{"compound": "CuSnO2", "space_group": "Imma", "method": "r2SCAN+D3(BJ)", "remark": "not the ground state", "total moment μ_tot [μB per formula unit]": 1.0}
{"compound": "MgCo2Pd9", "space_group": "I4/mmm", "method": "WC", "remark": "another spin order may be lower", "total moment μ_tot [μB per formula unit]": 5.97}
{"compound": "Sm2Ni2In", "space_group": "Cmmm", "method": "DFT-r2SCAN", "remark": "4f moments left out", "total moment μ_tot [μB per formula unit]": 0.00}
{"compound": "Sn2SbO6", "space_group": "P-1", "method": "r2SCAN+rVV10", "total moment μ_tot [μB per formula unit]": 0.00}
{"compound": "CsCaBi", "space_group": "P63/mmc", "method": "r2SCAN+rVV10", "total moment μ_tot [μB per formula unit]": 0.00}
{"compound": "Pb2FeWO6", "space_group": "Fm-3m", "method": "DFT-r2SCAN", "total moment μ_tot [μB per formula unit]": 4.0}
{"compound": "LiFeTaO4", "space_group": "P4122", "method": "DFT-r2SCAN", "total moment μ_tot [μB per formula unit]": 0.00}
{"compound": "Li3U4O12", "space_group": "R3", "method": "DFT-r2SCAN", "remark": "the magnetic order is undecided", "total moment μ_tot [μB per formula unit]": 1.00}
{"compound": "BaNi2V2O8", "space_group": "R-3", "method": "PW91", "total moment μ_tot [μB per formula unit]": 0.00}
{"compound": "hexagonal Pd2Ge", "space_group": "P-62m", "method": "rVV10", "total moment μ_tot [μB per formula unit]": 0.00}
{"compound": "NiPd12Cu6", "space_group": "R-3", "method": "DFT-r2SCAN", "total moment μ_tot [μB per formula unit]": 2.98}
{"compound": "SrFeO3", "space_group": "R3m", "method": "r2SCAN+U", "remark": "the magnetic order is undecided", "total moment μ_tot [μB per formula unit]": 0.00}
{"compound": "Cd3Ga2Si2As4S4", "space_group": "P-4", "method": "DFT-r2SCAN", "total moment μ_tot [μB per formula unit]": 0.00}
{"compound": "Li3In2AlTe6", "space_group": "I-42d", "method": "r2SCAN+rVV10", "total moment μ_tot [μB per formula unit]": 0.00}
{"compound": "Lu4ZrTl3", "space_group": "I4/mcm", "method": "DFT-r2SCAN", "total moment μ_tot [μB per formula unit]": 0.00}
{"compound": "Ca3Y2Ti3O12", "space_group": "Ia-3d", "method": "DFT-r2SCAN", "total moment μ_tot [μB per formula unit]": 0.00}
{"compound": "CoPt3Ni2", "space_group": "P2/m", "method": "WC", "remark": "another spin order may be lower", "total moment μ_tot [μB per formula unit]": 4.24}
{"compound": "Ti6MoCo5", "space_group": "Immm", "method": "DFT-r2SCAN", "total moment μ_tot [μB per formula unit]": 3.05}
{"compound": "Bi15O16Te2Cl15", "space_group": "P4mm", "method": "HSE06+D3", "total moment μ_tot [μB per formula unit]": 0.00}
{"compound": "2H-LiNbS2", "method": "DFT-r2SCAN", "total moment μ_tot [μB per formula unit]": 0.00}
{"compound": "HCrO2", "space_group": "I4/m", "method": "r2SCAN+rVV10", "remark": "another spin order may be lower", "total moment μ_tot [μB per formula unit]": 3.0}
{"compound": "NaLi2CrO4", "space_group": "I-42m", "method": "DFT-r2SCAN", "remark": "other calculations of this phase find no net moment", "total moment μ_tot [μB per formula unit]": 1.00}
{"compound": "Mn3Co2", "space_group": "R-3m", "method": "DFT-r2SCAN", "total moment μ_tot [μB per formula unit]": 0.00}
{"compound": "MnFeSSe", "space_group": "Pmm2", "method": "HSEsol", "remark": "another spin order may be lower", "total moment μ_tot [μB per formula unit]": 6.95}